DFT results

- TlHSe (space group Pm, monoclinic): PBE0 computed direct gap E_g,dir 2.135 eV
- strontium carbide (space group C2/m, monoclinic): r2SCAN meta-GGA computed direct gap E_g,dir 3.023 eV
- NaCl-type strontium sulfide, +1.6% uniaxial strain along [111]: HSE06 hybrid DFT computed direct gap E_g,dir 3.966 eV [measured: unstrained SrS (NaCl structure, Fm-3m): smallest direct gap 4.83 eV (2 K, at X)]
- CClN (space group I4mm, tetragonal): HSE06+D3(BJ) computed direct gap E_g,dir 7.061 eV
- CdHgZn2Te4 (space group Cm, monoclinic), (010) facet, 6.6 Å film: GGA-PBEsol computed direct gap E_g,dir 1.697 eV
- WOI4 (space group I4/m, tetragonal): HSE12+SOC (remark: doubtful: the gap is so narrow that the bands may be crossed or inverted) computed direct gap E_g,dir 0.034 eV
- strontium molybdate (space group I4/mcm, tetragonal): HSE06 hybrid DFT computed direct gap E_g,dir 4.265 eV
- CsNaPH (space group P3m1, trigonal), (11-20) facet, 5.1 Å film: optB86b-vdW computed direct gap E_g,dir 0.335 eV
- Sr2Ga2Al2TeS7 (space group Cm, monoclinic), +2.4% uniaxial strain along [100]: r²SCAN0 computed direct gap E_g,dir 4.700 eV